1. ZnCr2(PO4)2 (C2/c): HSE06 hybrid DFT largest unsigned sphere-projected magnetic moment among chromium sites 3.16 μB
2. magnesium orthosilicate (Mg2SiO4) (Cmc21), Li on the Mg site (Li_Mg), position 4a, x/a = 0, y/b = 0.36, z/c = 0.17: r2SCAN with HSE06 band edges (remark: further charges may be stable) emission FWHM at 300 K for electron capture in charge state 0 0.86 eV
3. Ge4SeS3 (P-1): r2SCAN and r2SCAN+rVV10 wavenumber of the highest-lying longitudinal polar phonon 325 1/cm
4. TiTa4 (R-3m), (0001) plane strained biaxially by -3.6%: r2SCAN meta-GGA lowest optical-branch frequency at the BZ center (negative for an imaginary mode) 96.00 1/cm
5. Tl2Ni(CN)4 (P21/c): HSE06 hybrid DFT theoretical direct band gap 3.58 eV, theoretical electronic band gap Eg with SOC included 3.19 eV, theoretical direct band gap with SOC 3.44 eV
6. D03-ordered triiron aluminide (110): r2SCAN meta-GGA DFT-r2SCAN adsorption energy of atomic oxygen -1.18 eV, DFT-r2SCAN adsorption energy of atomic nitrogen -1.03 eV, E_ads(N) − E_ads(O) (r2SCAN) 0.146 eV
7. alpha-zirconium phosphate (Zr(HPO4)2·H2O), H vacancy (V_H), 4e (0.31, 0.72, 0.83): r2SCAN+rVV10 with HSE06 band edges (remark: further charges may be stable; The perfect crystal gains by a distortion that a defect or a carrier set off in another calculation, so it is probably unstable at 0 K, and these numbers are for the undistorted form) zero-phonon line for electron capture in charge state 0 4.17 eV, dFC (electron capture, initial charge state 0) 2.24 eV, mean energy of the phonons coupled to electron capture by a center of charge 0 127 meV, lower bound on the HR factor for electron capture at charge 0 17.6, classical activation energy for non-radiative electron capture by a centre of charge 0 0.42 eV, photoluminescence peak energy for radiative recombination of a conduction-band electron with the defect in charge state 0 1.93 eV
8. film of cubic Sc3InN(100) on rock-salt MgO(100): r2SCAN+rVV10 (remark: this method failed a lab check: work of separation) ideal work of separation 0.700 J/m²
9. Na4Tb3YSe8 (R-3m): r2SCAN+rVV10 E_f -2.00 eV per atom
10. amorphous Hf2Lu2O7 on 4H-SiC: r2SCAN meta-GGA (remark: a learned potential made the glass) volumetric mass density of the gate dielectric 9.002 g/cc, high-frequency dielectric constant of the insulator 3.816
11. PdPt3Zn7 (Cmcm): r2SCAN meta-GGA density of states at the Fermi level 0.26 per eV per atom
12. Ca3ReO6 (P21/c): HSE06 hybrid DFT largest unsigned sphere-projected magnetic moment among rhenium sites 0.44 μB
13. La2Ga3Ge (Pmm2): r2SCAN meta-GGA wavelength of the dip in R(λ) 490 nm, reflectance at the local minimum of the reflection spectrum 41 %
14. cubic Cu3TaSe4(110)/tetragonal AgYTe2(100) heterostructure: r2SCAN+rVV10 with HSE06 band edges valence band lineup (film measured from the substrate) -0.02 eV, conduction band lineup (film measured from the substrate) 0.94 eV
15. Ba2Hg(BO3)2 (C2/m): r2SCAN0 atomic volume 19.1 A^3/atom
16. Sr3AlAs3 (Cmce): r2SCAN+rVV10 electron DOS mass mde 0.57 m_0, CB effective density of states at 300 K 1.1e+19 per cm³, energy distance from the lowest conduction band to the next 0.37 eV, effective mass (holes) 1.1 m_0, density-of-states mass md* for holes 1.3 m_0, effective density of states for holes at T = 300 K 3.7e+19 per cm³
17. Ag7ZnGa2Sn2 (Cmmm): r2SCAN meta-GGA 4d-projected local density of states at the Fermi level per eV per silver atom 0.051, 3d-projected local density of states at the Fermi level per eV per zinc atom 0.006, 4s-projected local density of states at the Fermi level per eV per gallium atom 0.13, 4p-projected local density of states at the Fermi level per eV per gallium atom 0.38, 5s-projected local density of states at the Fermi level per eV per tin atom 0.085, 5p-projected local density of states at the Fermi level per eV per tin atom 0.47
18. K2AgLaCl6 (P21/c): HSE06 hybrid DFT theoretical direct band gap 5.27 eV, theoretical electronic band gap Eg with SOC included 5.07 eV, theoretical direct band gap with SOC 5.24 eV
19. cubic CoGa(110) on a monoclinic Y2S3(10-1) substrate: r2SCAN+rVV10 with HSE06 band edges (remark: this method failed a lab check: a barrier's change between two metals on one substrate) Schottky barrier to the conduction band 1.03 eV, Schottky barrier to the valence band 1.32 eV
20. Ba4AgF10 (R-3m): HSE06 hybrid DFT theoretical direct band gap 1.98 eV
21. Li2HgGaGeSb (P3m1): r2SCAN+D4 density 6.46 g/cc, energy relative to competing phases 92 meV/atom, electronic density of states at the Fermi level N(EF) 0.13 per eV per atom
22. Ba8BiAs3I4 (R-3m): r2SCAN+rVV10 Vzz(Bi) 12.1 ×10²¹ V/m², (Vxx − Vyy)/Vzz at the Bi site 0.00, modulus of the bismuth nuclear quadrupole coupling e²Qq/h 123 MHz, highest NQR transition frequency for Bi 20.5 MHz, Vzz(As) 2.96 ×10²¹ V/m², (Vxx − Vyy)/Vzz at the As site 0.48
23. film of cubic MgS(100) on rhombohedral NaNO3(10-14): r2SCAN+rVV10 ideal work of separation 0.331 J/m², shortest nearest-neighbor distance across the interface 2.22 Å, interface dipole potential 0.687 eV
24. HoPS (Pnma), at a temperature of 300 K: r2SCAN meta-GGA median group velocity of heat-carrying phonons along the direction of highest thermal conductivity 1.8 km/s, median lifetime of phonons carrying heat along the best-conducting direction 13 ps
25. LaAuS2 (Pc): r2SCAN meta-GGA E_f -1.58 eV per atom
26. PtAlTeO6 (P42nm): r2SCAN meta-GGA unscreened plasma frequency 2.18 eV, rms Fermi velocity ⟨v_F²⟩^(1/2) 2.75 ×10⁵ m/s, product of electrical resistivity ρ and carrier mean free path λ 29.9 ×10⁻¹⁶ Ω m², ωp,min 1.09 eV, ωp,max 2.55 eV, electrical resistivity times electron mean free path (ρ·λ) for transport along the best axis 21.8 ×10⁻¹⁶ Ω m²
27. Y2Zn2O5 (Pnma): r2SCAN meta-GGA density 5.41 g/cc, energy relative to competing phases 56 meV/atom, cohesive energy 5.64 eV per atom
28. Zr4Ru2In5 (P2/m): r2SCAN meta-GGA (remark: metallic, and in good metals electrons carry most of the heat) Pugh's ratio B/G 1.95, longitudinal sound velocity vL 4.56 km/s, transverse wave speed cT 2.51 km/s, average speed of sound 2.80 km/s, Debye temperature TD 301 K, κL,min 0.70 W m⁻¹ K⁻¹
29. YAuAl (Pnma): r2SCAN meta-GGA dν/dP of the highest-wavenumber mode 4.3 cm-1/GPa, Gruneisen parameter of the highest phonon mode 1.43, smallest Gruneisen parameter of phonon modes at 50 cm-1 and above 1.3, K 101 GPa
30. LiClO4·3H2O (P63mc): r2SCAN and r2SCAN+rVV10 (remark: signs depend on the cell's orientation) ionic Pockels coefficient r33 1.47 pm/V, ionic Pockels coefficient r13 -0.51 pm/V, ionic Pockels coefficient r51 -0.17 pm/V
31. Ti3Ta3C4 (P3m1): optPBE-vdW E_f -0.62 eV per atom
32. AuIn3O6 (P-1): r2SCAN meta-GGA shear modulus 62 GPa, Young modulus 166 GPa